{"formula": "MgBe2Se3", "sg": "Cc", "xc": "r2SCAN meta-GGA", "Se rms displacement from equilibrium along a, ⟨u_a²⟩^(1/2), at 298 K [Å]": 0.088, "rms displacement of Se along the b axis at 298 K [Å]": 0.087, "root-mean-square displacement of selenium along the c axis at 298 K [Å]": 0.090}
{"formula": "AgCrTe2", "sg": "R3m", "xc": "r2SCAN+rVV10", "root-mean-square displacement of silver along the c axis at 298 K [Å]": 0.106, "rms displacement of Ag perpendicular to c at 298 K [Å]": 0.200, "root-mean-square displacement of chromium along the c axis at 298 K [Å]": 0.103, "rms displacement of Cr perpendicular to c at 298 K [Å]": 0.096, "root-mean-square displacement of tellurium along the c axis at 298 K [Å]": 0.105, "rms displacement of Te perpendicular to c at 298 K [Å]": 0.103}
{"formula": "SrCa3IrO6", "sg": "C2", "xc": "r2SCAN meta-GGA", "Sr rms displacement from equilibrium along a, ⟨u_a²⟩^(1/2), at 298 K [Å]": 0.075, "rms displacement of Sr along the b axis at 298 K [Å]": 0.076, "root-mean-square displacement of strontium along the c axis at 298 K [Å]": 0.073, "Ca rms displacement from equilibrium along a, ⟨u_a²⟩^(1/2), at 298 K [Å]": 0.078, "rms displacement of Ca along the b axis at 298 K [Å]": 0.089, "root-mean-square displacement of calcium along the c axis at 298 K [Å]": 0.085}
{"formula": "GeRuTe", "sg": "P21/c", "xc": "r2SCAN meta-GGA", "Te rms displacement from equilibrium along a, ⟨u_a²⟩^(1/2), at 298 K [Å]": 0.066, "rms displacement of Te along the b axis at 298 K [Å]": 0.062, "root-mean-square displacement of tellurium along the c axis at 298 K [Å]": 0.060}